First-principles data

W$_x$Cr$_{1-x}$Te$_2$ (x = 0.75) in P6$_3$/mmc, no. 194, substitutionally disordered alloy by r2SCAN+rVV10 -> density 8.69 g cm⁻³
C$_{32}$H$_{22}$O$_2$ in P$\bar{1}$, no. 2 by r2SCAN+rVV10 -> electron effective mass along an axis tilted 24 degrees from [1$\bar{1}$$\bar{1}$] 1.3 mₑ, electron effective mass at 32° from the a axis 2.0 mₑ, electron effective mass along an axis tilted 25 degrees from [1$\bar{1}$1] 9.4 mₑ
face-centered cubic Pt(111) on top of orthorhombic Ag$_3$PS$_4$(010) by r2SCAN+rVV10 -> minimum distance across the interface d$_{min}$ 2.25 Å, interface dipole 0.597 eV
CoNi8 in I4/mmm by DFT (r2SCAN) -> absorption cross section per unit volume of a small sphere in water from 400 to 700 nm 12 μm²/μm³, absorption cross section per unit volume of a small sphere in water from 700 to 1350 nm 3.4 μm²/μm³
YOF in P2/c, no. 13 by DFT (r2SCAN) -> total magnetic moment per atom 0.00 μB per atom
Sc2ZrGa in P4/mmm by DFT (r2SCAN) -> per-atom electron population of the occupied Sc(3d) states 1.8, occupied Sc 3d band centre relative to E$_F$ -1.37 eV, per-atom electron population of the occupied Zr(4d) states 3.2, occupied Zr 4d band centre relative to E$_F$ -1.08 eV, per-atom electron population of the occupied Ga(4s) states 1.3, occupied Ga 4s band centre relative to E$_F$ -6.50 eV
tetragonal ScPaTi₂O₈ in I4̄ by DFT (r2SCAN) -> per-atom electron population of the occupied Ti(3d) states 2.0, band center ε_3d − E$_{VBM}$ of occupied Ti states -3.00 eV, per-atom electron population of the occupied O(2p) states 4.8, band center ε_2p − E$_{VBM}$ of occupied O states -2.35 eV
Ba2CuHfS5 in Cmc21 by r2SCAN+rVV10 -> occupied S 3p band centre relative to E$_F$ -2.42 eV
C10H11Cl4GaN2 in Cmc21 by r2SCAN + SOC -> r2SCAN gap with SOC 3.85 eV
Pb$_5$Cu in P4/mmm, no. 123 by DFT (r2SCAN) -> density 10.96 g cm⁻³, mean nearest-neighbour distance 3.179 Å, lattice constant a 3.397 Å, c 14.45 Å, d$_{avg}$ (Pb site to first-shell neighbours) 3.445 Å
Ni$_3$Y$_2$Ge in P6$_3$/mmc, no. 194 by DFT (r2SCAN) -> V$_{zz}$(Ge) 1.80 ×10²¹ V/m², EFG asymmetry (Ge) 0.00, Ge quadrupolar coupling magnitude 8.54 MHz, maximum germanium nuclear quadrupole resonance (NQR) frequency 1.42 MHz
Fr2LiH3 in Cmcm by r2SCAN+rVV10 -> energy above the convex hull 20 meV/atom, density 5.15 g cm⁻³, ΔH$_f$ (incl. SOC) -0.295 eV/atom
TaCrP in P4/nmm by DFT (r2SCAN) -> R(450 nm) 59 %, R(550 nm) 58 %, R(633 nm) 55 %, R(650 nm) 55 %
P-3m1 AgScSe2(10-10) on Cmc21 Ag2GeS3(010) by r2SCAN+rVV10 -> W$_{sep}$ 0.75 J/m², minimum distance across the interface d$_{min}$ 2.45 Å, interface dipole 0.01 eV
MgLiSbO$_4$ in Imma, no. 74 by diffusion Monte Carlo on cohesion (with LDA's fixed nodes) -> DMC cohesive energy 4.64 eV/atom
RhMgGe in Pnma, no. 62 by DFT (r2SCAN) -> maximum ρλ over the transport axes 22.6 ×10⁻¹⁶ Ω m²